Task: estimate the PET-OMAD-S (machine-learned potential) result for HfMoTiN3 in P-3m1.
Answer: unit-cell volume 122.7 Å³ and number of atoms in the cell 12

Task: estimate the r²SCAN+U result for orthorhombic CuAl2O4 (copper aluminate) in Imma, orthorhombic.
Answer: unit-cell volume (Z = 4) 262.9 Å³

Task: estimate the PBEsol result for orthorhombic Pt10HgPbSi2 in Pmmm, orthorhombic.
Answer: unit-cell volume (Z = 1) 224.0 Å³

Task: estimate the PET-MAD-S 1.6 (machine-learned potential) result for cubic MgAgZn2 in Fm-3m, cubic.
Answer: unit-cell volume 254.8 Å³ and number of atoms in the cell 16

Task: estimate the MACE-MPA-0 (machine-learned potential) result for Sn2GeSiO8 in Cmmm.
Answer: unit-cell volume 255.5 Å³ and number of formula units Z 2

Q: What does r2SCAN give for Cu2ZnO4 in I41/a?
A: The unit-cell volume is 271.7 Å³ and the number of atoms in the cell is 28.

Task: estimate the PET-OMAD-S+D3(BJ) (machine-learned potential) result for orthorhombic LuScS2BrCl in Pmm2, orthorhombic.
Answer: unit-cell volume 140.3 Å³, number of formula units Z 1 and volume per atom 23.38 Å³

Q: What does WC give for rhombohedral CSi7 in R-3m, rhombohedral?
A: The unit-cell volume (hexagonal axes) is 894.4 Å³ and the number of formula units Z is 6.

Task: estimate the SevenNet-0+D3(BJ) (machine-learned potential) result for SnC in P63mc.
Answer: unit-cell volume 193.7 Å³, number of atoms in the cell 12 and volume per atom 16.14 Å³

Q: What does MACE-MPA-0 (machine-learned potential) give for BaSrLa2V2O8 in Amm2?
A: The unit-cell volume is 402.0 Å³, the number of formula units Z is 2 and the volume per atom is 14.36 Å³.

Task: estimate the PBEsol result for HfZrSi2O8 in I-4m2.
Answer: unit-cell volume 260.1 Å³ and number of formula units Z 2

Task: estimate the PBEsol result for monoclinic Pd3Ag2Hg2 in C2/c, monoclinic.
Answer: unit-cell volume 464.3 Å³ and number of formula units Z 4

Task: estimate the r2SCAN result for HgBa2Ca2Cu3O8 in P4/mmm.
Answer: unit-cell volume 238.6 Å³ and number of formula units Z 1

Task: estimate the r2SCAN result for tetragonal BaAuGa3 in I4mm, tetragonal.
Answer: unit-cell volume (Z = 2) 226.1 Å³

Q: What does r2SCAN give for hexagonal Ba3MnFe2O9 in P63mc, hexagonal?
A: The unit-cell volume is 378.9 Å³, the number of formula units Z is 2 and the volume per atom is 12.63 Å³.

Task: estimate the r2SCAN result for cubic HfTi3N4 in Pm-3m, cubic.
Answer: unit-cell volume 80.98 Å³ and number of formula units Z 1